Calculated properties

With GFN1-xTB (tight binding), we obtain for Al2GaP3 [Cc] a cell volume (Z = 4) of 522.1 Å³.
With PET-OMAD-S (machine-learned potential), we obtain for SnPbYI7 [Cm] a cell volume (20 atoms) of 797.6 Å³ and a volume per atom of 39.88 Å³.